First-principles data

At the r²SCAN level, Sn₂SiGe₅C₂ (Cm, #8) (biaxially strained by +1% in the (001) plane) shows a longest Sn bond length in the first coordination shell of 2.667 Å and a strain along the (001) plane normal of -0.635 %.